Calculated properties

compound; space group; system; method; remark; result; experiment
non-crystalline ScO (atomic ratio Sc:O = 40:60); -; C in an interstitial position; HSE06; "this method failed its lab check; a learned potential made the glass"; "standard deviation of the (-3/-4) charge transition level above the VBM across sites 0.32 eV; standard deviation of the (+4/+2) charge transition level above the VBM across sites 0.24 eV; standard deviation of the (+2/0) charge transition level above the VBM across sites 0.15 eV; standard deviation of the (+1/-1) charge transition level above the VBM across sites 0.25 eV; standard deviation of the (0/-2) charge transition level above the VBM across sites 0.36 eV; standard deviation of the (-2/-4) charge transition level above the VBM across sites 0.19 eV"; -
V5CrFe2; I4/mmm; -; r2SCAN; -; "abs. cross section per particle volume (small sphere in water, 400–700 nm) 8.9 μm²/μm³; abs. cross section per particle volume (small sphere in water, 700–1350 nm) 4.1 μm²/μm³"; -
Sc5PdZn4; No. 123; -; r2SCAN; -; "number of 3d electrons per scandium atom in filled states 2.1; mean energy of the filled scandium 3d states measured from the Fermi level -1.71 eV; number of 4d electrons per palladium atom in filled states 9.3; mean energy of the filled palladium 4d states measured from the Fermi level -3.68 eV; number of 3d electrons per zinc atom in filled states 9.9; mean energy of the filled zinc 3d states measured from the Fermi level -7.25 eV"; -
Zr5PdIn4; No. 123; -; r2SCAN; -; "abs. cross section per particle volume (small sphere in water, 400–700 nm) 15 μm²/μm³; abs. cross section per particle volume (small sphere in water, 700–1350 nm) 6.8 μm²/μm³"; -
YB4; P4/mbm; (211) surface; r2SCAN; -; work function 4.28 eV; YB4 (phase not stated): work function 3.45 eV (1890 K, effective work function, approximate, thermionic emission)
CaRh2Cu4; I4/mmm; -; r2SCAN; -; total magnetic moment per atom 0.16 μB/atom; -
NaLiTe; No. 129; -; HSE06; -; theoretical band gap 3.12 eV; -
ScCoFeGe2; No. 119; -2.25% biaxial strain parallel to (001); HSE06; -; lowest zone-center optical phonon frequency (negative if imaginary) 139.8 cm-1; -